Simulation summary

Calculations on ScInB$_2$O$_6$ (space group R$\bar{3}$) with r²SCAN yield a volume of 10.2 Å³ per atom.
With r2SCAN+rVV10, we obtain for MgPSe$_2$S (space group C2/m) (600 K) a frequency below which heat is carried (50%) of 41 cm-1 and a frequency below which heat is carried (90%) of 78 cm-1.
With HSE06, we obtain for K$_2$NaNbOF$_5$ (space group I4mm) a sizes of the largest moments within atomic spheres (Nb) of 0.39 μB.
With r²SCAN, we obtain for FrKAu$_2$ (space group Amm2) an energy above hull of 31 meV/atom, a density of 7.25 g/cm³, a formation energy with spin-orbit coupling of -0.267 eV/atom and a states at Fermi level with spin-orbit coupling of 0.004 per eV per atom.
With r2SCAN+rVV10, we obtain for C$_6$H$_4$N$_4$O$_2$Zn (space group P2$_1$2$_1$2$_1$) an electrons per atom (filled shells, Zn 3d) of 9.9, a band centre from the valence band top (filled shells, Zn 3d) of -4.55 eV, an electrons per atom (filled shells, C 2p) of 2.6, a band centre from the valence band top (filled shells, C 2p) of -5.11 eV, an electrons per atom (filled shells, O 2p) of 4.8 and a band centre from the valence band top (filled shells, O 2p) of -3.09 eV.
In experiments on HgSe (F-43m), the band gap is 0.0 eV (zero-gap material). Calculations on HgSe (space group Pnma) with HSE06+D3(BJ) yield a calculated smallest direct gap of 0.841 eV.
Calculations on Fr$_4$CoO$_3$ (space group P$\bar{1}$) with r2SCAN+U+rVV10 yield a sizes of spin moments (with spin-orbit coupling, Co) of 2.34 μB and a sizes of spin moments (with spin-orbit coupling, O) of 0.12 μB.
With HSE06, we obtain for MgCdS2 (space group R-3m) a volume of 24.4 Å³ per atom.